K3Bi2(PO4)3 (space group C2/c) by DFT-HSE06 -> calculated band-gap energy 5.33 eV
KLaTe₂ (space group R3̄m) by r²SCAN+rVV10 -> n(K 3p) per atom summed over filled states 6.0, occupied K 3p band center relative to the valence band maximum -13.35 eV, n(La 5d) per atom summed over filled states 1.8, n(La 4f) per atom summed over filled states 0.2, occupied La 4f band center relative to the valence band maximum -0.69 eV, n(Te 5s) per atom summed over filled states 1.7
(312̄) Fe₃Pd₈ surface (space group C2/m) by DFT-r2SCAN -> surface formation energy 1.59 J m⁻²
Ca₂RuSnN (space group P4/mmm) by DFT-r2SCAN (remark: metallic, and in good metals electrons carry most of the heat) -> K/G 1.95, longitudinal sound velocity 4.93 km/s, transverse elastic wave velocity vt 2.72 km/s, average sound velocity 3.03 km/s, Debye characteristic temperature 335 K, κL,min 0.79 W m⁻¹ K⁻¹
TiNi₄Zn₃ (space group Pmma) by DFT-r2SCAN -> resistivity × MFP, worst axis 31.9 ×10⁻¹⁶ Ω m²
Fe₂MoAl (space group Fm3̄m) by DFT-r2SCAN -> crystallographic density Dx 7.51 g/cm3, ΔE vs. competing phases 99 meV/atom, cohesive energy Ec 4.75 eV atom⁻¹, DOS at EF 0.54 per eV per atom
Pd2AuAl2 (space group P4/mbm) by DFT-r2SCAN -> Bader partial charge averaged over Pd sites -1.66 e, Bader partial charge averaged over Au sites -0.45 e, Bader partial charge averaged over Al sites 1.89 e
YRhIr (space group Imma) by DFT-r2SCAN -> resistivity × MFP, worst axis 22.1 ×10⁻¹⁶ Ω m²
TiNiZn (space group P-62m) by DFT-r2SCAN -> Fermi-level density of states 0.72 per eV per atom
Tl2UF6 (space group Immm) by DFT-HSE06 -> maximum absolute local magnetic moment on U (atomic-sphere integration) 1.69 μB
PtSnMoS6 (space group P3m1), on the lattice of PtSnMoSe6 by MS-PBEl -> DOS within ~0.2 eV of EF 0.304 states/eV per atom
Tl₂PdSe₂ (space group Pbam), n-type conduction by HSE06 with spin–orbit coupling -> S at carrier concentration 1e+18 cm⁻³ and T = 600 K -104 μV K⁻¹, S at carrier concentration 1e+19 cm⁻³ and T = 600 K -164 μV K⁻¹, S at carrier concentration 1e+20 cm⁻³ and T = 600 K -236 μV K⁻¹, S at carrier concentration 1e+21 cm⁻³ and T = 600 K -102 μV K⁻¹
La₂AgGaSe₅ (space group Cmc2₁) by r²SCAN+rVV10 -> stiffness coefficient c11 127 GPa, stiffness coefficient c12 42.5 GPa, stiffness coefficient c13 47.8 GPa, stiffness coefficient c22 75.9 GPa, stiffness coefficient c23 42.4 GPa, stiffness coefficient c33 98.7 GPa
HfO₂ (010) [Pbca]/monoclinic La₂Si₂O₇ (011) stack by r²SCAN+rVV10 -> work of interfacial separation 1.04 J m⁻², minimum distance across the interface d_min 1.99 Å, dipole-induced potential shift at the interface 1.72 eV
ScPd₂Ag (space group P4/mmm) by DFT-r2SCAN -> interband imaginary permittivity ε″ at 3 eV 17, interband imaginary permittivity ε″ at 5 eV 6.3
CsLiSc2Si4O12 (space group C2/m), temperature: 300 by Boltzmann equation in PET-MAD, on a structure that the potential relaxed and DFT didn't -> directionally averaged lattice contribution to the thermal conductivity at room temperature (MLFF + BTE) 7.05 W m⁻¹ K⁻¹, lattice thermal conductivity along the most conductive direction at room temperature from the Boltzmann transport equation with a machine-learned potential 10.36 W m⁻¹ K⁻¹, direction-averaged LTC in the isotopically pure limit at room temperature (MLP-based phonon BTE) 7.09 W m⁻¹ K⁻¹, relative coherence contribution to the lattice thermal conductivity at room temperature (BTE, machine-learned potential) 7.10 %, proportion of heat-carrying phonon scattering due to 4-phonon interactions at room temperature (Peierls-Boltzmann equation, machine-learning force field) 5.3 %
TiNb₂In (space group P4/mmm) by DFT-r2SCAN (remark: elastically unstable) -> crystallographic density Dx 7.89 g/cm3
Ag₉Au₂Sb (space group C2/m) by DFT-r2SCAN -> crystallographic density Dx 11.40 g/cm3, ΔE vs. competing phases 65 meV/atom, cohesive energy Ec 2.91 eV atom⁻¹, DOS at EF 0.27 per eV per atom
Ga₂PSb (space group P3m1), P3m1 chemical order, 50% hetero-pairs by DFT-r2SCAN -> E_rel (reference: P3m1 ordering, 25% unlike pairs) 3.764 meV/atom
L12 TaCo3 (space group Pm-3m), Ag substituting for Co, 1 in 24 by BEEF-vdW -> DOS within ~0.4 eV of EF 1.083 states/eV per atom
In₃Y₂SbTe₆ (space group Cm) by DFT-PBEsol -> Voigt–Reuss–Hill shear modulus 16.58 GPa, polycrystalline Young's modulus (Hill) 42.45 GPa, maximum phonon frequency at Γ (simulation cell) 171.0 cm^-1, energy of mixing ΔE_mix (reference states: InYTe₂ and InSbTe₂, both in space group R3m) 9.818 meV/atom, VRH Poisson's ratio 0.281, polycrystalline longitudinal sound velocity 3.004 km/s
Zr₂NiSbP (space group P6₃/mmc) by MACE-MPA-0 (machine-learned potential) -> C44 83.33 GPa, VRH Poisson's ratio 0.288, polycrystalline longitudinal sound velocity 5.626 km/s, shear sound speed (polycrystalline) 3.069 km/s, Debye temperature (elastic) 386.0 K
Na₂HgSnTe₄ (space group I4̄) by DFT-HSE06 -> calculated band-gap energy 1.65 eV
Rb₂CsKAg₄S₄ (space group C2/m) by HISS (remark: without LO-TO splitting) -> highest Γ-point phonon frequency 278 cm^-1
MgPd₂Au₅ (space group Pbam) by DFT-r2SCAN -> interband imaginary permittivity ε″ at 3 eV 9.8, interband imaginary permittivity ε″ at 5 eV 4.8
LiPm₂FeO₆ (space group R3̄) by r²SCAN+U shifted to the HSE06 gap (remark: 4f levels left out) -> calculated E_onset − Eg 0.17 eV, absorption threshold for vertical transitions at α = 10 μm⁻¹ 3.00 eV, linear absorption coefficient (direct transitions, 589 nm) 0.00 per μm, limiting efficiency of a 0.5-micrometre-thick solar cell based on the direct absorption spectrum 6.7 %
Ba₈Bi₄O₁₇ (space group Cm) by DFT-r2SCAN -> Bader partial charge averaged over Ba sites 1.58 e, Bader partial charge averaged over Bi sites 2.34 e, Bader partial charge averaged over O sites -1.29 e
Tb₅SnTe₅ (space group C2/m) by r²SCAN+rVV10 (remark: 4f moments left out) -> total magnetic moment per atom 0.00 μ_B/atom
PdNi2Al (space group P4/mmm), -1.5% uniaxial strain along [001], other dimensions held by DFT-HSE06 -> calculated band-gap energy 0.00 eV
Pt₃S₂Se₄, freestanding sheet by DFT-r2SCAN -> a-axis length 3.642 Å, length of lattice vector b 18.93 Å, average nearest-neighbor distance ⟨dNN⟩ 2.442 Å, separation of the outermost nuclei along the surface normal 2.848 Å, average nearest-neighbor distance around Se (CN = 3) 2.508 Å
SrBPO5 (space group P3121) by DFT-r2SCAN -> axial strain εa (%) at a volume strain of 1% 0.36, percent change in lattice parameter c per 1% change in volume 0.28
CsRbCl₂ (space group P4/mmm) by DFT-HSE06 -> calculated lowest direct band-gap energy E_dir 6.464 eV